Simulation summary

Calculations on Ta2MnSi3 in P63/mmc with r2SCAN yield a Curie temperature of 160 K, a mean field temperature of 204 K, a Curie Weiss temperature of 204 K and a magnon bandwidth of 156 meV.
With PET-OMat-S (machine-learned potential), we obtain for Ta2IrNi8 in C2/m ((001) biaxial strain, ε = +0.75%) a volume of 12.4 Å³/atom.
Calculations on ScNi2Au in P4/mmm with r2SCAN yield an interband ε2 (0.5 eV) of 0.68, an interband ε2 (0.75 eV) of 10, an interband ε2 (1 eV) of 23, an interband ε2 (1.25 eV) of 39, an interband ε2 (1.5 eV) of 57 and an interband ε2 (2 eV) of 31.
With r2SCAN, we obtain for Ti2PdZn3 in Cmmm a states at the Fermi level of 0.42 per eV per atom.
Calculations on P-gold(I) bromide (at T = 300 K) with r²SCAN+rVV10 yield a lattice thermal conductivity of 0.82 W/(m K), an isotopically pure lattice thermal conductivity of 0.82 W/(m K), a lattice thermal conductivity in 100 nm grains of 0.75 W/(m K), a lattice thermal diffusivity of 0.55 mm²/s, an isochoric heat capacity of 1.48 MJ/(m³ K) and a heat capacity weighted anharmonic linewidth percent of frequency of 5.2.
Calculations on silver iodide (AgI) in P-3m1 with PBEsol+D3(BJ) yield a lowest optical phonon at the zone centre (negative if imaginary) of 51.30 cm⁻¹.
With r2SCAN, we obtain for BaPtTaO6 in P312 an electrons per atom (filled shells, Ba 5p) of 5.9, a band centre from the Fermi level (filled shells, Ba 5p) of -10.81 eV, an electrons per atom (filled shells, Pt 5d) of 7.3, a band centre from the Fermi level (filled shells, Pt 5d) of -4.36 eV, an electrons per atom (filled shells, Ta 5d) of 2.3 and a band centre from the Fermi level (filled shells, Ta 5d) of -4.19 eV.
With HSE06+SOC, we obtain for CB electrons in Rb2PaF7 in C2/c (remark: The electrons are so heavy that they may hop rather than move in bands, which the calculation assumes) a Seebeck coefficient at 600 K (doping 1e+18 per cm³) of -876 μV/K, a Seebeck coefficient at 600 K (doping 1e+19 per cm³) of -678 μV/K, a Seebeck coefficient at 600 K (doping 1e+20 per cm³) of -480 μV/K and a Seebeck coefficient at 600 K (doping 1e+21 per cm³) of -280 μV/K.
With PBEsol, we obtain for a film, in (11-20) orientation, of SrIrNiZn (~8 Å thick) a density of states within about 0.2 eV of the Fermi level of 0.791 states/eV per atom.
With HSE06+SOC, we obtain for holes in Ba3SrN2F2 in Cm (remark: The holes are so heavy that they may hop rather than move in bands, which the calculation assumes) a Seebeck coefficient at 300 K (doping 1e+18 per cm³) of 803 μV/K, a Seebeck coefficient at 300 K (doping 1e+19 per cm³) of 604 μV/K, a Seebeck coefficient at 300 K (doping 1e+20 per cm³) of 406 μV/K and a Seebeck coefficient at 300 K (doping 1e+21 per cm³) of 211 μV/K.
With HSE06, we obtain for As substituting for S in MgCd2HgS4 in I-42m (1 in 16) (remark: doubtful: the run may have ended in a false, metastable or unconverged electronic or spin state) a substitution energy of 2.63 eV.
Calculations on Be on B's site next to Be on B's site in h-BN in P63/mmc with HSE06 yield a net spin moment (charge +1) of 3 μB, a net spin moment (charge 0) of 2 μB, a net spin moment (charge -1) of 1 μB and a net spin moment (charge -2) of 0 μB.